{"compound": "Sc5Rh4Zn", "space_group": "P4/mmm", "method": "DFT (r2SCAN)", "average partial charge on scandium by Bader partitioning [e]": 1.55, "average partial charge on rhodium by Bader partitioning [e]": -1.65, "average partial charge on zinc by Bader partitioning [e]": -1.18}
{"compound": "KB2AsO6", "space_group": "R-3, no. 148", "method": "SevenNet-l3i5 (machine-learned potential)", "mean atomic volume [Å3/atom]": 11.9}